{"compound": "tetragonal PbTiO3", "space_group": "P4mm, #99", "method": "r2SCAN meta-GGA", "vibrational free energy at 50 K [meV/atom]": 57, "vibrational free energy at 100 K [meV/atom]": 55, "vibrational free energy at 200 K [meV/atom]": 42, "vibrational free energy at 298 K [meV/atom]": 21, "vibrational free energy at 600 K [meV/atom]": -81, "vibrational free energy at 1000 K [meV/atom]": -273}
{"compound": "Al2O3", "space_group": "C2/m, #12", "method": "r2SCAN meta-GGA", "vibrational free energy at 50 K [meV/atom]": 93, "vibrational free energy at 100 K [meV/atom]": 93, "vibrational free energy at 200 K [meV/atom]": 89, "vibrational free energy at 298 K [meV/atom]": 81, "vibrational free energy at 600 K [meV/atom]": 25, "vibrational free energy at 1000 K [meV/atom]": -102}
{"compound": "YScO2(O2)", "space_group": "Cm, #8", "method": "r2SCAN meta-GGA", "vibrational free energy at 50 K [meV/atom]": 68, "vibrational free energy at 100 K [meV/atom]": 68, "vibrational free energy at 200 K [meV/atom]": 61, "vibrational free energy at 298 K [meV/atom]": 47, "vibrational free energy at 600 K [meV/atom]": -32, "vibrational free energy at 1000 K [meV/atom]": -192}
{"compound": "Bi2FeSnO6", "space_group": "P2_1/c, #14", "method": "r2SCAN+U", "vibrational free energy at 50 K [meV/atom]": 52, "vibrational free energy at 100 K [meV/atom]": 49, "vibrational free energy at 200 K [meV/atom]": 36, "vibrational free energy at 298 K [meV/atom]": 14, "vibrational free energy at 600 K [meV/atom]": -92, "vibrational free energy at 1000 K [meV/atom]": -290}
{"compound": "KNa2Sb", "space_group": "Fm-3m, #225", "method": "r2SCAN+rVV10", "vibrational free energy at 50 K [meV/atom]": 20, "vibrational free energy at 100 K [meV/atom]": 14, "vibrational free energy at 200 K [meV/atom]": -12, "vibrational free energy at 298 K [meV/atom]": -51, "vibrational free energy at 600 K [meV/atom]": -212, "vibrational free energy at 1000 K [meV/atom]": -486}
{"compound": "Ca2BN2F", "space_group": "Pnma, #62", "method": "r2SCAN meta-GGA", "vibrational free energy at 50 K [meV/atom]": 78, "vibrational free energy at 100 K [meV/atom]": 76, "vibrational free energy at 200 K [meV/atom]": 68, "vibrational free energy at 298 K [meV/atom]": 51, "vibrational free energy at 600 K [meV/atom]": -34, "vibrational free energy at 1000 K [meV/atom]": -201}
{"compound": "Na2S·5H2O", "space_group": "Cmcm, #63", "method": "r2SCAN+rVV10", "vibrational free energy at 50 K [meV/atom]": 194, "vibrational free energy at 100 K [meV/atom]": 192, "vibrational free energy at 200 K [meV/atom]": 185, "vibrational free energy at 298 K [meV/atom]": 172, "vibrational free energy at 600 K [meV/atom]": 106, "vibrational free energy at 1000 K [meV/atom]": -22}
{"compound": "MgInF3", "space_group": "C2/m", "method": "r2SCAN+rVV10", "vibrational free energy at 50 K [meV/atom]": 45, "vibrational free energy at 100 K [meV/atom]": 41, "vibrational free energy at 200 K [meV/atom]": 24, "vibrational free energy at 298 K [meV/atom]": -2, "vibrational free energy at 600 K [meV/atom]": -122, "vibrational free energy at 1000 K [meV/atom]": -339}
{"compound": "CsGdHgSe3", "space_group": "Cmcm", "method": "r2SCAN+rVV10", "vibrational free energy at 50 K [meV/atom]": 17, "vibrational free energy at 100 K [meV/atom]": 9, "vibrational free energy at 200 K [meV/atom]": -22, "vibrational free energy at 298 K [meV/atom]": -65, "vibrational free energy at 600 K [meV/atom]": -241, "vibrational free energy at 1000 K [meV/atom]": -535}
{"compound": "chlorosodalite (Na4Al3Si3O12Cl)", "method": "r2SCAN meta-GGA", "vibrational free energy at 50 K [meV/atom]": 83, "vibrational free energy at 100 K [meV/atom]": 82, "vibrational free energy at 200 K [meV/atom]": 73, "vibrational free energy at 298 K [meV/atom]": 57, "vibrational free energy at 600 K [meV/atom]": -23, "vibrational free energy at 1000 K [meV/atom]": -181}
{"compound": "La3Gd5O12", "space_group": "I2_12_12_1, #24", "method": "r2SCAN meta-GGA", "vibrational free energy at 50 K [meV/atom]": 50, "vibrational free energy at 100 K [meV/atom]": 48, "vibrational free energy at 200 K [meV/atom]": 36, "vibrational free energy at 298 K [meV/atom]": 15, "vibrational free energy at 600 K [meV/atom]": -88, "vibrational free energy at 1000 K [meV/atom]": -283}
{"compound": "CsNdS2", "space_group": "P6_3/mmc, #194", "method": "r2SCAN+rVV10", "vibrational free energy at 50 K [meV/atom]": 26, "vibrational free energy at 100 K [meV/atom]": 21, "vibrational free energy at 200 K [meV/atom]": -2, "vibrational free energy at 298 K [meV/atom]": -37, "vibrational free energy at 600 K [meV/atom]": -185, "vibrational free energy at 1000 K [meV/atom]": -442}